Computed values

According to PBEsol+DMFT, Hf₂VSe₄Te₂ in P3m1, trigonal (using the Hf₂SnSe₄Te₂ cell parameters) (remark: doubtful: the k-mesh, or the interpolation on it, may be too coarse) has an electronic heat capacity coefficient of 77.562 mJ/(mol K²).
According to DFT-r2SCAN, SrIrAl₉ in P6₃/mmc, hexagonal has a convex hull distance ΔE_hull of 1 meV per atom, an E_coh of 4.14 eV per atom, a DOS(EF) of 0.34 per eV per atom, a γ_band of 8.8 mJ/(mol K²), a D_calc of 4.25 g/cm³ and a formation enthalpy with spin-orbit coupling of -0.389 eV per atom.
According to DFT-r2SCAN, Pt₈Zn₂As in P4/mmm, tetragonal has a convex hull distance ΔE_hull of 7 meV per atom, an E_coh of 5.01 eV per atom, a DOS(EF) of 0.76 per eV per atom, a γ_band of 19.6 mJ/(mol K²), a D_calc of 17.36 g/cm³ and a formation enthalpy with spin-orbit coupling of -0.320 eV per atom.
At the r²SCAN+rVV10 level, IrNb₉S₂₀ in P-1, triclinic shows a convex hull distance ΔE_hull of 52 meV per atom, an E_coh of 5.45 eV per atom, a DOS(EF) of 0.31 per eV per atom, a γ_band of 22.2 mJ/(mol K²), a D_calc of 4.70 g/cm³ and a formation enthalpy with spin-orbit coupling of -1.110 eV per atom.
According to DFT-r2SCAN, Zr₂TiNi₂Pd₂As₄ in Pm, monoclinic has a convex hull distance ΔE_hull of 32 meV per atom, an E_coh of 4.93 eV per atom, a DOS(EF) of 0.16 per eV per atom, a γ_band of 4.3 mJ/(mol K²) and a D_calc of 7.79 g/cm³.
At the DFT-r2SCAN level, Ni₂PtAu in P4/nmm, tetragonal shows a convex hull distance ΔE_hull of 66 meV per atom, an E_coh of 4.61 eV per atom, a DOS(EF) of 0.91 per eV per atom, a γ_band of 8.60 mJ/(mol K²), a D_calc of 15.57 g/cm³ and a formation enthalpy with spin-orbit coupling of -0.016 eV per atom.
At the DFT-r2SCAN level, V₂Zn₃ in I4/mmm, tetragonal shows a convex hull distance ΔE_hull of 0.0 meV per atom, an E_coh of 2.89 eV per atom, a DOS(EF) of 0.36 per eV per atom, a γ_band of 4.20 mJ/(mol K²) and a D_calc of 7.15 g/cm³.
At the DFT-r2SCAN level, Ni₇GeP₂ in I4/mmm, tetragonal shows a convex hull distance ΔE_hull of 2 meV per atom, an E_coh of 4.75 eV per atom, a DOS(EF) of 0.54 per eV per atom, a γ_band of 12.6 mJ/(mol K²) and a D_calc of 7.94 g/cm³.
At the DFT-r2SCAN level, GdRuIrGe₂ in I-4m2, tetragonal shows a convex hull distance ΔE_hull of 0.0 meV per atom, an E_coh of 5.83 eV per atom, a DOS(EF) of 0.34 per eV per atom, a γ_band of 4.00 mJ/(mol K²), a D_calc of 11.15 g/cm³ and a formation enthalpy with spin-orbit coupling of -0.781 eV per atom.
According to DFT-r2SCAN, La₂MnZnAs₂O₂ in P-4m2, tetragonal has a S_vib(50 K) of 24.8 J/(mol K), a S_vib(100 K) of 82.4 J/(mol K), a S_vib(200 K) of 180.0 J/(mol K), a S_vib(298 K) of 249.6 J/(mol K), a S_vib(600 K) of 381.6 J/(mol K) and a S_vib(1000 K) of 482.4 J/(mol K).
According to DFT-r2SCAN, MnIr₃ in Pmm2, orthorhombic has a convex hull distance ΔE_hull of 37 meV per atom, an E_coh of 6.37 eV per atom, a DOS(EF) of 0.70 per eV per atom, a γ_band of 6.56 mJ/(mol K²), a D_calc of 18.73 g/cm³ and a formation enthalpy with spin-orbit coupling of -0.217 eV per atom.
At the DFT-r2SCAN level, Zr₅Pb₃Si in P6₃/mcm, hexagonal shows a S_vib(50 K) of 40.5 J/(mol K), a S_vib(100 K) of 123.3 J/(mol K), a S_vib(200 K) of 248.4 J/(mol K), a S_vib(298 K) of 331.2 J/(mol K), a S_vib(600 K) of 483.3 J/(mol K) and a S_vib(1000 K) of 596.7 J/(mol K).
At the DFT-r2SCAN level, AuIn2 in Fm-3m shows a CV,m at 50 K of 42.3 J/(mol K), a CV,m at 100 K of 63.3 J/(mol K), a CV,m at 200 K of 71.7 J/(mol K), a CV,m at 298 K of 73.5 J/(mol K), a CV,m at 600 K of 74.4 J/(mol K) and a CV,m at 1000 K of 74.7 J/(mol K).
At the PBEsol+DMFT level, Ti5Mo3 in Im-3m shows an electronic heat capacity coefficient of 37.192 mJ/(mol K²).
At the PBEsol+DMFT level, VPt₅ in P4/mmm, tetragonal shows an electronic heat capacity coefficient of 21.180 mJ/(mol K²).
According to r²SCAN+U, PbMnOsO₆ in P-31c, trigonal has a convex hull distance ΔE_hull of 17 meV per atom, a DOS(EF) of 0.23 per eV per atom, a γ_band of 4.95 mJ/(mol K²), a D_calc of 7.71 g/cm³ and a formation enthalpy with spin-orbit coupling of -1.431 eV per atom.